Simulation summary

r2SCAN+rVV10 run on wurtzite AlP finished: bulk modulus = 92 GPa; vs lab value: AlP (F-43m): bulk modulus 95 GPa
SevenNet-0 (machine-learned potential) run on Al2Ag2STe3 in P1, P1 order with 42% unlike pairs finished: bulk modulus = 41 GPa